Simulation summary

Compound; Symmetry; Case; Functional; Result
Ca₂Ge₃O₈; #12; H in an interstitial position; DD-RSH-CAM; "E(+/-) - E_VBM 5.61 eV; E_CBM - E(+/-) 1.25 eV"
sodium neptunium tantalum nitride (Na₄NpTa₃N₈); #166; -; DFT (r2SCAN); "occupation n_6d per Np atom 1.8; DOS-weighted average of E − EF over occupied Np 6d states -4.85 eV; occupation n_5f per Np atom 3.8; DOS-weighted average of E − EF over occupied Np 5f states -2.08 eV; occupation n_5d per Ta atom 2.6; DOS-weighted average of E − EF over occupied Ta 5d states -4.73 eV"
Co₈Pt₃ intermetallic; #12; -; r2SCAN + SOC; "anisotropy constant K 1.67 MJ/m³; magnetocrystalline anisotropy (MCA) 0.18 meV per magnetic atom; anisotropy field 3.0 T; dimensionless magnetic hardness (κ) 1.02; theoretical limit of the magnetic energy product (BH)_max 402 kJ/m³; spin part of the magnetisation 1.42 T"
HfNi₄Au intermetallic; #216; -; MACE-MPA-0 (machine-learned potential); lowest zone-center optical phonon frequency (negative if imaginary) 103.5 cm^-1
calcium magnesium sulfide (Ca₃MgS₄); #123; -; DFT (r2SCAN); "energy above the convex hull 42 meV atom⁻¹; energy of cohesion 4.69 eV/atom; ρ 2.59 g/cm³"
Pb(VO)2(PO4)2; P21/c; -; r2SCAN+U shifted to the HSE06 gap; "refractive index n for 589 nm light polarised at 39° to the c axis 1.86; real part of the refractive index for E ∥ b at 589 nm 1.95; index of refraction at 39° to the a-axis for a wavelength of 589 nm 1.96"
strontium copper protactinium sulfide (SrCuPaS₄); #11; -; DFT (r2SCAN); "m*h,b 0.29 m₀; hole effective mass at 6° from the a axis 1.5 m₀; mh at 6° to the (001) plane normal 14 m₀"
Hf₃Zn₂In intermetallic; #123; -; DFT (r2SCAN); Fermi-level DOS including spin-orbit effects 0.75 per eV per atom